Simulation summary

Cu2P2Zr (P-3m1)
functional: DFT (r2SCAN)
net moment per formula unit: 0.00 μB

EuMg11O36Si12 (Pmm2)
functional: DFT (r2SCAN)
remark: the magnetic order is undecided
magnetic moment per formula unit: 7.00 μB

rock-salt NaF (Fm-3m)
functional: DFT (PBE)
total moment μ_tot: 0.00 μB per formula unit

S38Ta6TiV12W (P1)
functional: DFT (r2SCAN)
remark: the magnetic order is undecided
total magnetic moment per formula unit: 0.00 μB

BMoNb (Cmcm)
functional: DFT (PBEsol)
net moment: 0.00 μB/formula unit

orthorhombic O12W3Y2 (Pbcn)
functional: r2SCAN+rVV10
magnetic moment: 0.00 μB/formula unit

ClO4RbSZn (P21/c)
functional: DFT (r2SCAN)
magnetic moment: 0.00 μB per formula unit

half-Heusler RuSbTa
functional: DFT (r2SCAN)
total spin moment per formula unit: 0.00 μB